hafnium zirconate (HfZrO₄) (No. 7), Y on the Hf site (Y_Hf), compositionally ordered alloy | DFT-HSE06 | transition level ε(0/−) measured from the VBM: 0.60 eV | transition level ε(0/−) measured down from the CBM: 4.98 eV
BaCu₂GeS₄ (No. 152), Ba-on-Cu antisite defect (Ba_Cu) | DFT-HSE06 | transition level ε(+/−) measured from the VBM: 1.90 eV | transition level ε(+/−) measured down from the CBM: 0.48 eV